Crystal & Symmetry & Method & Result \\
\hline
monoclinic BeGa$_{2}$I$_{4}$ & Cm & r2SCAN+rVV10 shifted to the HSE06 gap & refractive index extrapolated to infinite wavelength 2.39; high-frequency dielectric constant ε$_{∞}$ 5.70; refractive index n (λ = 589 nm) 2.57; birefringence Δn at long wavelengths 0.124; birefringence at 589 nm 0.169; ν$_{d}$ 9.3 \\
triclinic Rb$_{2}$Se$_{3}$O$_{7}$ & P$\bar{1}$ & r2SCAN shifted to the HSE06 gap & refractive index extrapolated to infinite wavelength 1.74; high-frequency dielectric constant ε$_{∞}$ 3.03; refractive index n (λ = 589 nm) 1.77; birefringence Δn at long wavelengths 0.120; birefringence at 589 nm 0.132; ν$_{d}$ 32 \\
orthorhombic Ag$_{2}$ClF$_{2}$ & Fddd & r2SCAN shifted to the HSE06 gap & refractive index extrapolated to infinite wavelength 3.31; high-frequency dielectric constant ε$_{∞}$ 11.0; birefringence Δn at long wavelengths 2.463; birefringence at 589 nm 0.495; optical absorption edge at 1 μm⁻¹ (direct transitions only) 0.96 eV \\
rhombohedral ZnMn$_{3}$O$_{7}$ & R$\bar{3}$ & r2SCAN+U+rVV10 shifted to the HSE06 gap & refractive index extrapolated to infinite wavelength 2.37; high-frequency dielectric constant ε$_{∞}$ 5.60; refractive index n (λ = 589 nm) 2.49; birefringence Δn at long wavelengths 0.315; birefringence at 589 nm 0.362; ν$_{d}$ 15 \\
orthorhombic PtGeAs & Pbca & r2SCAN shifted to the HSE06 gap & refractive index extrapolated to infinite wavelength 5.23; high-frequency dielectric constant ε$_{∞}$ 27.4; refractive index n (λ = 589 nm) 4.42; birefringence Δn at long wavelengths 0.495; birefringence at 589 nm 0.164; optical absorption edge at 1 μm⁻¹ (direct transitions only) 0.86 eV \\
orthorhombic FePd$_{3}$O$_{6}$ & Cmmm & r2SCAN+U shifted to the HSE06 gap & refractive index extrapolated to infinite wavelength 3.74; high-frequency dielectric constant ε$_{∞}$ 14.0; refractive index n (λ = 589 nm) 4.12; birefringence Δn at long wavelengths 0.254; birefringence at 589 nm 0.973; optical absorption edge at 1 μm⁻¹ (direct transitions only) 0.69 eV \\
monoclinic KCuRuF$_{6}$ & C2 & r2SCAN shifted to the HSE06 gap & refractive index extrapolated to infinite wavelength 1.74; high-frequency dielectric constant ε$_{∞}$ 3.02; refractive index n (λ = 589 nm) 2.65; birefringence Δn at long wavelengths 0.511; birefringence at 589 nm 2.261; optical absorption edge at 1 μm⁻¹ (direct transitions only) 2.26 eV \\
rhombohedral ordered SrTe$_{0.5}$Se$_{0.5}$ & R$\bar{3}$m & r2SCAN+rVV10 shifted to the HSE06 gap & refractive index extrapolated to infinite wavelength 2.26; high-frequency dielectric constant ε$_{∞}$ 5.12; refractive index n (λ = 589 nm) 2.40; birefringence Δn at long wavelengths 0.004; birefringence at 589 nm 0.001; optical absorption edge at 1 μm⁻¹ (direct transitions only) 3.22 eV \\